Simulation summary

r2SCAN+rVV10 gives non-crystalline Ge15As11Se55S19 (remark: a learned potential made the glass; its conductivities tend to be high) a minimum thermal conductivity κ_min at room temperature from the Cahill model of 0.25 W m-1 K-1, a Cahill minimum lattice thermal conductivity κ_min at high temperature of 0.26 W m-1 K-1, a speed of sound (longitudinal) of 2.13 km s⁻¹ and a transverse sound velocity vt of 1.15 km s⁻¹.

r2SCAN+rVV10 gives non-crystalline 63.9In2O3-36.1ZnO (mol%) (remark: a learned potential made the glass) a minimum thermal conductivity κ_min at room temperature from the Cahill model of 0.90 W m-1 K-1, a Cahill minimum lattice thermal conductivity κ_min at high temperature of 1.0 W m-1 K-1, a speed of sound (longitudinal) of 5.05 km s⁻¹ and a transverse sound velocity vt of 2.47 km s⁻¹.

r2SCAN+rVV10 gives amorphous Sb46Se54 (remark: a learned potential made the glass; its conductivities tend to be high) a minimum thermal conductivity κ_min at room temperature from the Cahill model of 0.26 W m-1 K-1, a Cahill minimum lattice thermal conductivity κ_min at high temperature of 0.26 W m-1 K-1, a speed of sound (longitudinal) of 2.23 km s⁻¹ and a transverse sound velocity vt of 1.17 km s⁻¹.

r2SCAN+rVV10 predicts that non-crystalline Si0.68B0.17La0.15O0.566N0.849 (remark: a learned potential made the glass) has a minimum thermal conductivity κ_min at room temperature from the Cahill model of 1.2 W m-1 K-1, a Cahill minimum lattice thermal conductivity κ_min at high temperature of 1.5 W m-1 K-1, a speed of sound (longitudinal) of 6.91 km s⁻¹ and a transverse sound velocity vt of 3.82 km s⁻¹.

r2SCAN+rVV10 predicts that non-crystalline 32.9In2O3-37.8ZnO-22.4ZrO2-7Ga2O3 (mol%) (remark: a learned potential made the glass) has a minimum thermal conductivity κ_min at room temperature from the Cahill model of 0.95 W m-1 K-1, a Cahill minimum lattice thermal conductivity κ_min at high temperature of 1.1 W m-1 K-1, a speed of sound (longitudinal) of 5.23 km s⁻¹ and a transverse sound velocity vt of 2.63 km s⁻¹.

r2SCAN+rVV10 predicts that amorphous Si89La11 oxynitride with 65% N (remark: a learned potential made the glass) has a minimum thermal conductivity κ_min at room temperature from the Cahill model of 1.3 W m-1 K-1, a Cahill minimum lattice thermal conductivity κ_min at high temperature of 1.7 W m-1 K-1, a speed of sound (longitudinal) of 7.65 km s⁻¹ and a transverse sound velocity vt of 4.37 km s⁻¹.

r2SCAN+rVV10 gives non-crystalline 72.4HfO2-19.5SiO2-8.1Bi2O3 (mol%) (remark: a learned potential made the glass) a minimum thermal conductivity κ_min at room temperature from the Cahill model of 0.80 W m-1 K-1, a Cahill minimum lattice thermal conductivity κ_min at high temperature of 0.87 W m-1 K-1, a speed of sound (longitudinal) of 4.25 km s⁻¹ and a transverse sound velocity vt of 2.26 km s⁻¹.

r2SCAN+rVV10 predicts that amorphous Si73Y27 oxynitride with 48% N (remark: a learned potential made the glass) has a minimum thermal conductivity κ_min at room temperature from the Cahill model of 1.3 W m-1 K-1, a Cahill minimum lattice thermal conductivity κ_min at high temperature of 1.6 W m-1 K-1, a speed of sound (longitudinal) of 7.15 km s⁻¹ and a transverse sound velocity vt of 4.01 km s⁻¹.